{"compound": "Fr2RbMoF6", "space_group": "Fm-3m", "method": "r2SCAN+U", "site moments (Mo) [μB]": 1.75, "site moments (F) [μB]": 0.03}
{"compound": "ScAl₂F₉", "space_group": "#164", "method": "r2SCAN", "electronic permittivity": 1.96, "ionic permittivity": 3.52, "refractive index": 1.40, "birefringence": 0.005, "reflectance below the gap": 0.028, "electronic polarisability [Å³ per formula unit]": 9.06}
{"compound": "Ta₃Se₄", "space_group": "#176", "method": "r2SCAN", "electrons per atom (filled shells, Ta 5d)": 4.1, "band centre from the Fermi level (filled shells, Ta 5d) [eV]": -2.89, "electrons per atom (filled shells, Se 4p)": 4.4, "band centre from the Fermi level (filled shells, Se 4p) [eV]": -4.31}
{"compound": "Cu₂Ga₂TeS₃", "space_group": "#5", "system": "H interstitial, at the defect's most favorable μ limit", "method": "r2SCAN with HSE06 band edges", "remark": "further charges may be stable", "formation energy with Fermi level in mid gap [eV]": 1.81}
{"compound": "ordered LaSe₀.₂₅S₀.₇₅", "space_group": "#65", "method": "r2SCAN+rVV10", "mean Bader charge (La) [e]": 1.56, "mean Bader charge (Se) [e]": -1.48, "mean Bader charge (S) [e]": -1.59}
{"compound": "Rb₄SnGeTe₆", "space_group": "#1", "method": "r2SCAN+rVV10", "field gradient Vzz (Sn) [×10²¹ V/m²]": 10.4, "field gradient's asymmetry (Sn)": 0.92, "field gradient Vzz (Ge) [×10²¹ V/m²]": 6.95, "field gradient's asymmetry (Ge)": 0.87, "quadrupole coupling size (Ge) [MHz]": 32.9, "highest NQR line (Ge) [MHz]": 5.14}
{"compound": "KBaTi₂O₆", "space_group": "#225", "method": "HSE06", "formation energy [eV/atom]": -2.71}
{"compound": "NbRh₂Ir", "space_group": "#123", "method": "r2SCAN", "mean Bader charge (Nb) [e]": 1.57, "mean Bader charge (Rh) [e]": -0.40, "mean Bader charge (Ir) [e]": -0.77}